Calculated properties

Cs4Au2PBi [Amm2] / r2SCAN+D3(BJ)-ATM (remark: doubtful: it includes the strain energy of another functional's geometry) / ΔH$_{f}$: -0.56 eV atom⁻¹